| formula | symmetry | system | method | Seebeck coefficient S at 900 K and zero doping for a scattering rate proportional to the density of states [uV/K] |
|---|---|---|---|---|
| bismuth indium selenide (Bi3InSe6) | R3m, no. 160 | temperature: 900, bands: hse06 | Boltzmann transport with scattering in proportion to the density of states (r2SCAN's bands fitted to HSE06's, with spin-orbit coupling) | -189 |